r²SCAN gives InPt2Mg3La3 in P-62m a spectral reflectance R(λ) at 450 nm of 51 %, a spectral reflectance R(λ) at 550 nm of 54 %, a spectral reflectance R(λ) at 633 nm of 61 % and a spectral reflectance R(λ) at 650 nm of 62 %.